Computed values

At the PET-OMat-S (machine-learned potential) level, Ga2SbAs [P-4m2] shows a conventional cell volume (8 atoms) of 214.7 Å³ and a volume per atom of 26.84 Å³. At the PBE level, Cs4BiNbBr3Cl9 [Cm] shows a conventional cell volume of 1393 Å³ and a number of formula units Z of 2. At the LDA level, ordered ZrSb0.5P0.5 [P63/mmc] shows a conventional cell volume (8 atoms) of 162.8 Å³. At the PET-OMat-S (machine-learned potential) level, Pb4Sn2S2TeSe3 [C2] shows a conventional cell volume of 704.7 Å³, a number of formula units Z of 2 and a volume per atom of 29.36 Å³. At the r2SCAN level, NiTi2S4 [Cm] shows a conventional cell volume of 239.4 Å³ and a number of atoms in the cell of 14. At the PBEsol level, SrAg2Ga [R-3m] shows a conventional cell volume (hexagonal axes) of 284.8 Å³ and a number of formula units Z of 3. At the PBE level, Au [Im-3m] shows a conventional cell volume of 36.60 Å³, a number of atoms in the cell of 2 and a volume per atom of 18.30 Å³. At the GFN1-xTB (tight binding) level, Nb2Mo2SSe7 [P3m1] shows a conventional cell volume of 222.2 Å³ and a number of formula units Z of 1.